Simulation summary

crystal  symmetry  case  functional  result
titanite-type CaAlSiO4F  -  phosphorus substitutional on silicon  r2SCAN with HSE06 band edges  (+1/0) level relative to the valence band maximum 6.03 eV; (+1/0) level's depth below the conduction band minimum 1.24 eV
Mg2OSe  Pmmn  fluorine substitutional on selenium  DD-RSH-CAM  (+1/0) level relative to the valence band maximum 3.42 eV; (+1/0) level's depth below the conduction band minimum 0.86 eV; (0/−1) level relative to the valence band maximum 3.43 eV; (0/−1) level's depth below the conduction band minimum 0.85 eV